Within DFT-PBEsol, TaNi3AlGa (space group Pmmm) is found to have a unit cell volume of 149.3 Å³ and a number of formula units Z of 2.

NaHS (space group P21/m) was studied in WC, where its conventional cell volume equals 99.06 Å³ and its number of atoms in the cell equals 6.

Ca₂MgH₄Sb₂O₁₀ (space group #2) was studied in DFT-PBEsol, where its unit-cell volume equals 217.5 Å³ and its number of formula units Z equals 1.

Within RPBE, FeCoPtNi (space group #47) is found to have a volume of the unit cell of 51.21 Å³, a number of atoms in the cell of 4 and a volume per atom of 12.80 Å³.